First-principles data

KCu3O9S2Cl (space group No. 62) by r²SCAN+U → Vzz(K) -1.62 ×10²¹ V/m², K quadrupolar asymmetry parameter ηQ 0.93, absolute value of eQV_zz/h at the potassium nucleus 2.36 MHz, highest-frequency K NQR line 1.34 MHz, Vzz(Cl) -7.99 ×10²¹ V/m², Cl quadrupolar asymmetry parameter ηQ 0.32
KH3Se2O8 (space group No. 14) by r2SCAN → Vzz(K) -1.58 ×10²¹ V/m², K quadrupolar asymmetry parameter ηQ 0.06, absolute value of eQV_zz/h at the potassium nucleus 2.30 MHz, highest-frequency K NQR line 1.15 MHz
Sn3InCo (space group No. 12) by r2SCAN → Vzz(Co) 1.26 ×10²¹ V/m², Co quadrupolar asymmetry parameter ηQ 0.15, absolute value of eQV_zz/h at the cobalt nucleus 12.8 MHz, highest-frequency Co NQR line 2.73 MHz, Vzz(In) 13.2 ×10²¹ V/m², In quadrupolar asymmetry parameter ηQ 0.54
CrMoW (space group No. 107) by r2SCAN → Vzz(Mo) 0.85 ×10²¹ V/m², Mo quadrupolar asymmetry parameter ηQ 0.00, absolute value of eQV_zz/h at the molybdenum nucleus 0.451 MHz, highest-frequency Mo NQR line 0.135 MHz, Vzz(Cr) -0.58 ×10²¹ V/m², Cr quadrupolar asymmetry parameter ηQ 0.00